PET-OMAD-S (machine-learned potential) predicts that AgO in P42/mmc has a lowest optical phonon frequency at Γ (imaginary shown as negative) of 114.0 cm⁻¹.
PBEsol predicts that the zirconium tantalum silicide ZrTaSi in No. 139 has a lowest optical phonon frequency at Γ (imaginary shown as negative) of 137.5 cm⁻¹.
PET-OMat-S (machine-learned potential) gives L12 MnNi3 (uniaxial [110] strain of -1%) a lowest optical phonon frequency at Γ (imaginary shown as negative) of 210.8 cm⁻¹.
PBEsol gives LiYSeTe in R3m a lowest optical phonon frequency at Γ (imaginary shown as negative) of 103.3 cm⁻¹, an average κ_L at 300 K of 1.406 W/(m K), a 300 K lattice thermal conductivity (LTC) transverse to the c axis of 1.680 W/(m K), a lattice thermal conductivity parallel to c (300 K) of 0.857 W/(m K) and a lattice thermal conductivity (κ_xx + κ_yy + κ_zz)/3 at 300 K with one isotope per element of 1.417 W/(m K).
MACE-MPA-0 (machine-learned potential) gives the magnesium zinc oxide Mg2Zn3O5 in No. 160 a lowest optical phonon frequency at Γ (imaginary shown as negative) of 61.82 cm⁻¹.
HSE06 predicts that intermetallic Y2ZnAl3 in No. 194 has a lowest optical phonon frequency at Γ (imaginary shown as negative) of 98.83 cm⁻¹.
PBEsol gives the titanium germanide Ti3Ge in No. 223 a lowest optical phonon frequency at Γ (imaginary shown as negative) of 135.7 cm⁻¹.
MACE-MPA-0 (machine-learned potential) predicts that HfMoCN in No. 174 has a lowest optical phonon frequency at Γ (imaginary shown as negative) of 40.07 cm⁻¹.